First-principles data

tetragonal Ca5RhAg4 (P4/mmm) by DFT (r2SCAN) -> formation energy relative to the convex hull 37 meV/atom, cohesive energy (E_coh) 3.02 eV/atom, DOS at the Fermi level 0.62 per eV per atom, γ_bare 14.5 mJ/(mol K²), density ρ 5.13 g/cm^3
orthorhombic Mn2GaB2 (Cmmm) by PBEsol+DMFT -> Sommerfeld constant 18.475 mJ/(mol K²)
rhombohedral TlSiP (R3m) by DFT-PBEsol -> 298.15 K entropy 96.03 J/(mol K)
rhombohedral Nb2W3 (R-3m) by PBEsol+DMFT -> Sommerfeld constant 5.885 mJ/(mol K²)
monoclinic aluminum orthovanadate (AlVO4) (C2/m) by DFT (r2SCAN) -> C_V at 50 K 6.0 J/(mol K), C_V at 100 K 29.4 J/(mol K), C_V at 200 K 74.4 J/(mol K), C_V at 298 K 101.4 J/(mol K), C_V at 600 K 133.2 J/(mol K), C_V at 1000 K 143.4 J/(mol K)
tetragonal Mg2RhPt (P4/mmm) by DFT (r2SCAN) -> formation energy relative to the convex hull 15 meV/atom, cohesive energy (E_coh) 4.36 eV/atom, DOS at the Fermi level 0.30 per eV per atom, γ_bare 2.84 mJ/(mol K²), density ρ 9.58 g/cm^3, SOC-corrected formation energy -0.699 eV/atom
LaCuO3 (R-3c) by PBEsol+DMFT -> Sommerfeld constant 3.695 mJ/(mol K²)
CuAmBr6 (C2/m) by r2SCAN+U+rVV10 -> formation energy relative to the convex hull 99 meV/atom, DOS at the Fermi level 0.18 per eV per atom, γ_bare 3.44 mJ/(mol K²), density ρ 5.42 g/cm^3, SOC-corrected formation energy -1.023 eV/atom